Calculated properties

crystal; space group; theory; remark; result
A15 Nb₃Sn; -; GGA-PBE; -; "unit cell volume (8 atoms) 150.4 Å³; volume per atom 18.80 Å³"
MoAu₂; Immm; r2SCAN-L; -; "volume of the conventional unit cell 101.7 Å³; number of formula units Z 2"
AgPb; P-6m2; r²SCAN; -; cell volume V (2 atoms) 48.78 Å³
Mn₂FeSn₃; Cmmm; DFT-LDA; -; volume of the conventional unit cell (12 atoms) 203.9 Å³
bcc Mo; -; r2SCAN+rVV10; -; "cell volume V (2 atoms) 31.18 Å³; volume per atom 15.59 Å³"
CsReOF₆; P2₁/c; r²SCAN; -; "conventional cell volume 613.4 Å³; number of atoms in the cell 36"
K₂Pd₃P₂; Cmcm; r²SCAN; -; unit-cell volume (28 atoms) 672.8 Å³
SrGa₃Al₄; P4/mmm; r2SCAN+D4; -; unit cell volume (Z = 1) 159.2 Å³
CoFeAl₄; P4/mmm; HSE; doubtful; unit cell volume (6 atoms) 75.84 Å³
CrTcO4; I41md; r²SCAN; -; "volume of the conventional unit cell 246.7 Å³; number of formula units Z 4"
Cs₃CoS₃; P6₃/m; r²SCAN; -; "volume of the conventional unit cell 575.7 Å³; number of atoms in the cell 14"
thortveitite-type Cd₂V₂O₇; -; r²SCAN; -; "cell volume 309.3 Å³; number of atoms in the cell 22"
GeSe₂; I-42d; DFT-LDA; doubtful: it relaxed to a cell whose proportions differ from the given one's by over 8%; "unit cell volume (Z = 4) 302.6 Å³; volume per atom 25.22 Å³"
WOCl₄; I4; optB88-vdW; -; "unit cell volume 278.8 Å³; number of formula units Z 2; volume per atom 23.24 Å³"
2H delafossite CuAlO₂; -; GGA-PBEsol; -; "cell volume V (8 atoms) 79.41 Å³; volume per atom 9.927 Å³"
Ca₃FeNb₂O₉; P-3m1; r²SCAN; -; "conventional cell volume 185.6 Å³; number of formula units Z 1"
Mg₂PtSn; P6₃/mmc; r²SCAN; -; volume of the unit cell (8 atoms) 155.8 Å³
TaV₂NbSi₄; Pmmm; PET-OMat-S (machine-learned potential); -; "volume of the conventional unit cell 116.0 Å³; number of formula units Z 1"
ordered In₀.₅Ga₀.₂₅Al₀.₂₅Sb; P-42m; MACE-MPA-0 (machine-learned potential); -; "volume of the conventional unit cell 262.7 Å³; number of atoms in the cell 8"
Hg₃(AsO₄)(BO₃); Pna2₁; r²SCAN; -; "unit cell volume 677.3 Å³; number of formula units Z 4; volume per atom 14.11 Å³"
melilite-type Sr₂ZnGe₂O₇; -; r²SCAN; -; unit-cell volume (Z = 2) 354.2 Å³
V₃Cu₂; I4/mmm; AM05; -; "volume of the conventional unit cell 123.4 Å³; number of formula units Z 2; volume per atom 12.34 Å³"
ordered cubic perovskite Pb₂InNbO₆; -; r2SCAN+rVV10+SOC; -; "volume of the unit cell (Z = 4) 547.1 Å³; volume per atom 13.68 Å³"
SrSn₂Se₃; Pmc2₁; r2SCAN+rVV10; -; volume of the unit cell (12 atoms) 337.6 Å³